First-principles data

We ran r2SCAN+U on CrPaSb2O8 [Cmmm] and found that its net magnetization is 0.00 μB/atom.
We ran r2SCAN+rVV10 on Ba2BSe4 [P21/m] and found that its rigidity modulus is 18.2 GPa, its Young's modulus of elasticity is 45.6 GPa, its ν is 0.25, its ρ_calc is 5.20 g/cm^3, its bulk modulus is 26.6 GPa and its universal anisotropy is 1.3.
We ran r²SCAN on La3GaO6 [Cmc21] and found that its EFG tensor eigenvalue V_zz for Ga is -3.79 ×10²¹ V/m², its asymmetry parameter η of the Ga EFG tensor is 0.66, its magnitude of C_Q(Ga) is 15.7 MHz and its highest Ga NQR frequency is 8.38 MHz.
We ran r²SCAN on Ti2PdAs2 [P63/mmc] and found that its ⟨q_Bader⟩(Ti) is 1.44 e, its ⟨q_Bader⟩(Pd) is -0.72 e and its ⟨q_Bader⟩(As) is -1.08 e.